Calculated properties

compound & space group & theory & remark & magnetic moment [μB/formula unit] \\
\hline
hexagonal silver nickel oxide & P6$_{3}$/mmc & RPBE & - & 0.98 \\
CaScMn$_{2}$Ge$_{2}$ & P-3m1 & DFT-LDA & another spin order may be lower & 6.53 \\